Computed values

compound; symmetry; case; theory; remark; result
Nb4SnC2Te; P-6m2; -; r2SCAN meta-GGA; -; "closest Nb–C contact distance 2.22 Å; closest Nb–Te contact distance 2.92 Å; closest Nb–Sn contact distance 2.99 Å"
Gd3WO6Cl3; P63/m; -; r2SCAN meta-GGA; -; "E_VBM − E_VBM(opposite spin) 0.13 eV; energy separation between the spin-up and spin-down conduction band minima 0.07 eV"
Hf2Sn2PtSe10; Cm; -; HSE06 hybrid DFT; -; calculated minimum direct energy gap 1.642 eV
Hf3N4; C2/m; P on N's site, site 4i at 0.38 0 0.11, in the growth that favours it most; r2SCAN with HSE06 band edges; further charges may be stable; "ΔE_f(q = +4) with the Fermi energy at the VBM -2.99 eV; ΔE_f(q = +1) with the Fermi energy at the VBM 1.09 eV; ΔE_f(q = 0) with the Fermi energy at the VBM 1.82 eV"
La4Ir3Ga16; P4/mmm; -; r2SCAN meta-GGA; -; "colour parameter L* 80; CIELAB a* 0.00; colour coordinate b* 3; CIELAB chroma C* 3"
SrZn3(CO3)4; R32; -; r2SCAN meta-GGA; -; cell volume per atom 10.6 Å³ per atom
ZnB2C8N8; P-3m1; -; r2SCAN+rVV10; -; "upper limit of the phonon spectrum 2345 cm⁻¹; mean phonon frequency 643 cm⁻¹; first-moment Debye temperature 1233 K; largest gap in the vibrational density of states (VDOS) 1330 cm⁻¹; ZPVE 119.6 meV atom⁻¹; heat capacity per unit mass at constant volume and 298 K 1.04 J/(g K)"
CaCu5-type LaCu5; P6/mmm; -; r2SCAN meta-GGA; -; room-temperature resistivity 23.0 μΩ·cm
KInTe2; I4/mcm; -; r2SCAN+rVV10; -; "magnitude of the In quadrupole coupling constant 46.1 MHz; max. NQR freq. (In) 7.68 MHz; EFG V_zz (Te) -37.4 ×10²¹ V/m²; asymmetry parameter η of the Te EFG tensor 0.38"
Zn3Te2S; P3m1; (11-20) surface; r2SCAN+rVV10; -; surface energy γ 0.37 J/m^2
YTiGe; P4/nmm; -; r2SCAN+SOC; doubtful: it includes the strain energy of another functional's geometry; ΔH_f -0.80 eV atom⁻¹
Ru2Rh3; C2/m; Ru-99 Moessbauer spectrometry; r2SCAN meta-GGA; -; "Ru isomer shift relative to Ru metal -0.04 mm/s; electric quadrupole interaction parameter eQV_zz for ruthenium -0.10 mm/s; EFG V_zz (Ru) -1.31 ×10²¹ V/m²; asymmetry parameter η of the Ru EFG tensor 0.33"
SrCa2WN4; Pmn21; at T = 600 K; r2SCAN meta-GGA; -; "a-axis lattice thermal conductivity 3.9 W m⁻¹ K⁻¹; LTC along the b-axis 2.5 W m⁻¹ K⁻¹; κ_ph ∥ c 3.9 W m⁻¹ K⁻¹"
chromium(VI) fluoride (CrF6); R-3; (11-20) biaxial strain, ε = -0.75%; r2SCAN+rVV10; doubtful: two programs disagree under rev-vdW-DF2; cell volume per atom 11.6 Å³ per atom
ZrRhSb; F-43m; H in an interstitial position (H(i)); DD-RSH-CAM; -; "ε(−1/+1) − E_v 0.86 eV; E_c − ε(−1/+1) 0.51 eV"
Fe4Al3; I4/mmm; -; r2SCAN meta-GGA; -; "interband ε_2 at 0.5 eV 71; interband ε_2 at 0.75 eV 59; interband ε_2 at 1 eV 46; interband ε_2 at 1.25 eV 36; interband ε_2 at 1.5 eV 32; interband ε_2 at 2 eV 18"
Sr5Ga6O14; P21/c; -; r2SCAN meta-GGA; -; "rms displacement u_rms of O along [100] at T = 298 K 0.105 Å; u_rms(O) along b at 298 K 0.100 Å; √⟨u_c²⟩ of O at 298 K 0.087 Å"
W2Mo2Mn; P4/nmm; -; r2SCAN meta-GGA; -; "D_calc 13.08 g/cm³; E_hull (compound itself excluded from the hull) 19 meV atom⁻¹; cohesive energy (E_coh) 6.07 eV atom⁻¹; electronic DOS g(E_F) 0.48 per eV per atom"
C2/m CuNbO3(110) on C2/c Y2SiO5(10-1); -; -; r2SCAN+rVV10; -; "separation work 1.37 J/m^2; shortest distance across the interface 1.92 Å; interfacial dipole shift 0.99 eV"
Ag4MnGe2S7; Cc; -; r2SCAN meta-GGA; -; bulk modulus K 56 GPa
Tl2CuPdF6; I4/mmm; -; r2SCAN+U; -; "EFG V_zz (Tl) 2.58 ×10²¹ V/m²; asymmetry parameter η of the Tl EFG tensor 0.00; EFG V_zz (Cu) -23.0 ×10²¹ V/m²; asymmetry parameter η of the Cu EFG tensor 0.00; magnitude of the Cu quadrupole coupling constant 123 MHz; max. NQR freq. (Cu) 61.3 MHz"
LaSi2P6; Cmc21; La vacancy, site 4a at 0 0.31 0.98; HSE06 hybrid DFT; further charges may be stable; "ε(0/+1) − E_v 0.07 eV; E_c − ε(0/+1) 1.38 eV; ε(−3/0) − E_v 1.11 eV; E_c − ε(−3/0) 0.35 eV"
Li3Pt2P; I41/amd; -; r2SCAN meta-GGA; -; "closest Li–Pt contact distance 2.48 Å; closest Pt–P contact distance 2.48 Å; shortest Li–Li bond length 2.56 Å"
NaLiMoO4; Cmcm; -; r2SCAN meta-GGA; -; "electron DOS mass m_de 7.1 m_0; N_C (300 K) 4.8e+20 cm^-3; energy separation to the next conduction band 0.04 eV; valence-band hole effective mass 3.1 m_0; hole density-of-states effective mass 4.7 m_0; effective density of states in the valence band at room temperature 2.6e+20 cm^-3"